DFT results

We ran PET-OMAD-S (machine-learned potential) on cubic GaN and found that its volume of the unit cell is 91.08 Å³ and its number of atoms in the cell is 8.
When InBi in P-6m2 is calculated with r2SCAN meta-GGA, the unit cell volume is 59.54 Å³ and the number of formula units Z is 1.
When ordered KIn0.5Ga0.5Te2 in C2, monoclinic is calculated with HSE06 hybrid DFT, the conventional cell volume (48 atoms) is 1871 Å³.
When Sn3Si4C3Ge4 in R3m, rhombohedral is calculated with r²SCAN+rVV10, the unit cell volume (hexagonal axes) is 768.2 Å³ and the number of atoms in the cell is 42.